Computed values

PBE+D3(BJ) predicts that NbS4W in Cm, monoclinic has a conventional cell volume of 213.2 Å³ and a number of formula units Z of 2.

r²SCAN predicts that Al5As3S3 in Pmm2 has a conventional cell volume of 251.6 Å³ and a number of formula units Z of 1.

r²SCAN+U predicts that Ga2O4V in Imma, orthorhombic has a conventional cell volume (28 atoms) of 292.3 Å³ and a volume per atom of 10.44 Å³.

GGA-PBEsol gives LuAlO3 in R3c (remark: doubtful: the cell isn't fully relaxed) a conventional cell volume (hexagonal axes) of 300.5 Å³ and a number of atoms in the cell of 30.

HSE predicts that CaMgO4 in P21/c has a conventional cell volume (Z = 2) of 133.7 Å³.

r²SCAN gives C3Zr4 in C2/m, monoclinic a conventional cell volume (56 atoms) of 841.7 Å³.

r²SCAN+U gives Na2O7V3 in P-3, trigonal a conventional cell volume (72 atoms) of 974.9 Å³.

r²SCAN+rVV10 predicts that AlInMnTe4 in I-4, tetragonal has a conventional cell volume (Z = 2) of 464.2 Å³.

RPBE gives BaPbF2I2 in R-3m a conventional cell volume (hexagonal axes, 18 atoms) of 659.7 Å³ and a volume per atom of 36.65 Å³.

GGA-PBEsol gives CoNiPtSi3 in Pmm2, orthorhombic a conventional cell volume of 80.43 Å³, a number of formula units Z of 1 and a volume per atom of 13.41 Å³.

r²SCAN predicts that FeHf in Pm-3m, cubic has a conventional cell volume (2 atoms) of 30.74 Å³.

r²SCAN gives Rb2PdH4 in P42/mnm a conventional cell volume (14 atoms) of 294.7 Å³.

r²SCAN gives TaZn3 in P-6m2, hexagonal a conventional cell volume of 61.97 Å³, a number of atoms in the cell of 4 and a volume per atom of 15.49 Å³.

DFT-LDA gives BaPbHf2O6 in P4/mmm a conventional cell volume of 136.2 Å³ and a number of atoms in the cell of 10.

r²SCAN gives SrLaGa3 in Cmcm a conventional cell volume of 533.6 Å³, a number of atoms in the cell of 20 and a volume per atom of 26.68 Å³.

r²SCAN predicts that Cd8S5SeTe2 in Pmm2, orthorhombic has a conventional cell volume of 450.7 Å³, a number of atoms in the cell of 16 and a volume per atom of 28.17 Å³.